PBEsol predicts that ScGa6As7 [R3m, no. 160] has a volume of the conventional unit cell (hexagonal axes) of 982.0 Å³ and a number of formula units Z of 3.
r2SCAN+rVV10 gives alpha-SrAl2O4 a volume of the conventional unit cell (Z = 4) of 378.8 Å³ and a volume per atom of 13.53 Å³.
r2SCAN+rVV10 gives Mn3Cd3As2Te3 [Imm2, no. 44] a volume of the conventional unit cell of 619.3 Å³ and a number of atoms in the cell of 22.
r2SCAN+rVV10 gives InBrF2 [I41/amd, no. 141] a volume of the conventional unit cell of 794.6 Å³, a number of formula units Z of 8 and a volume per atom of 24.83 Å³.
r2SCAN predicts that Sc4In3Ga [P4/mmm] has a volume of the conventional unit cell (8 atoms) of 170.9 Å³.
r2SCAN gives Sr2AuIn3 [Cm, no. 8] a volume of the conventional unit cell (Z = 2) of 337.7 Å³ and a volume per atom of 28.14 Å³.
r2SCAN gives Ge5Sn3C6 [Cm, no. 8] a volume of the conventional unit cell (28 atoms) of 456.5 Å³.
HSE06 gives AlGaPN [I-4m2, no. 119] a volume of the conventional unit cell of 205.4 Å³ and a number of formula units Z of 4.
optB86b-vdW predicts that Pm2SnI2 [R-3m] has a volume of the conventional unit cell (hexagonal axes, 15 atoms) of 545.7 Å³.
PET-OMAD-S+D3(BJ) (machine-learned potential) predicts that Sc3InS3Se3 [R3m, no. 160] has a volume of the conventional unit cell (hexagonal axes, 30 atoms) of 636.1 Å³ and a volume per atom of 21.20 Å³.
SevenNet-0 (machine-learned potential) gives ScFeC2 [P4/nmm, no. 129] a volume of the conventional unit cell of 82.33 Å³ and a number of atoms in the cell of 8.
PBE gives GaMo4S8 [R3m] a volume of the conventional unit cell (hexagonal axes, 39 atoms) of 710.2 Å³ and a volume per atom of 18.21 Å³.
r2SCAN predicts that In2AlPAs2 [Cm, no. 8] has a volume of the conventional unit cell of 306.4 Å³ and a number of atoms in the cell of 12.
SevenNet-l3i5 (machine-learned potential) gives V4NiZn [P4/mmm, no. 123] a volume of the conventional unit cell (6 atoms) of 79.61 Å³.
r2SCAN+rVV10 predicts that Pr2GeI2 [P-3m1] has a volume of the conventional unit cell of 180.6 Å³, a number of atoms in the cell of 5 and a volume per atom of 36.11 Å³.
PBE gives Na2MnSnS4 [P2/m, no. 10] a volume of the conventional unit cell (8 atoms) of 164.5 Å³.